## Cu2P5Si9 (#25)
r²SCAN results
unit-cell volume: 298.6 Å³
number of formula units Z: 1
volume per atom: 18.66 Å³

## Ti2Zn2InGa (P-6m2)
PET-OMAD-S (machine-learned potential) results
unit-cell volume: 96.20 Å³
number of formula units Z: 1
volume per atom: 16.03 Å³

## CS2V2 (#164)
r2SCAN+rVV10 results
unit-cell volume: 67.85 Å³
number of formula units Z: 1

## Ca4Nb2O9 (#14)
HSE results
unit-cell volume (60 atoms): 765.6 Å³

## Br2Cd2RbSb (#115)
r2SCAN+rVV10 results
unit-cell volume: 212.6 Å³
number of atoms in the cell: 6
volume per atom: 35.43 Å³

## C2Cr2GeTi (#194)
r²SCAN results
unit-cell volume (12 atoms): 135.5 Å³

## Ge11Si5 (#156)
GFN1-xTB (tight binding) results
unit-cell volume: 375.6 Å³
number of formula units Z: 1

## CuIn (#194)
SevenNet-0 (machine-learned potential) results
unit-cell volume: 77.25 Å³
number of atoms in the cell: 4

## CsCl-type MgSc
DFT-LDA results
unit-cell volume: 43.20 Å³
number of atoms in the cell: 2

## GdSn3 (P4/mmm)
GGA-PBEsol results
unit-cell volume: 100.3 Å³
number of atoms in the cell: 4

## BaF8Fr6 (#225)
r²SCAN results
unit-cell volume (Z = 4): 1849 Å³

## Co6FeMn (#123)
GGA-PBEsol results
unit-cell volume (8 atoms): 83.03 Å³

## C4H9NO4S (#7)
r2SCAN+D4 results
unit-cell volume (38 atoms): 354.7 Å³
volume per atom: 9.335 Å³

## LaPd2Sn2 (C2/m)
GAM results
remark: doubtful: it relaxed to a cell whose proportions differ from the given one's by over 8%
unit-cell volume: 243.2 Å³
number of atoms in the cell: 10
volume per atom: 24.32 Å³

## N4WZr2 (#65)
r²SCAN results
unit-cell volume: 177.5 Å³
number of formula units Z: 2
volume per atom: 12.68 Å³

## Ca2Lu2O5 (C2/m)
r²SCAN results
unit-cell volume (Z = 2): 263.0 Å³

## FeO6Sc3 (#187)
r2SCAN+U results
unit-cell volume (10 atoms): 118.5 Å³

## Ag4Pd3Sc2 (#12)
r²SCAN results
unit-cell volume (Z = 2): 304.6 Å³

## GaPdV6 (#200)
r²SCAN results
unit-cell volume (8 atoms): 110.2 Å³

## Ra2AsPH2 (Pm)
r²SCAN results
unit-cell volume (6 atoms): 168.3 Å³

## TiGeSb (P4/nmm)
r²SCAN results
unit-cell volume (Z = 2): 112.9 Å³

## rhombohedral CoLaO3
MACE-MPA-0 (machine-learned potential) results
unit-cell volume (hexagonal axes, Z = 6): 359.0 Å³
volume per atom: 11.97 Å³

## Mo7SF48 (Im-3m)
HSE06+D3 results
unit-cell volume: 2025 Å³
number of formula units Z: 2

## Cs2Mo3S3Se3W3 (#174)
r2SCAN+rVV10 results
unit-cell volume: 343.4 Å³
number of formula units Z: 1
volume per atom: 24.53 Å³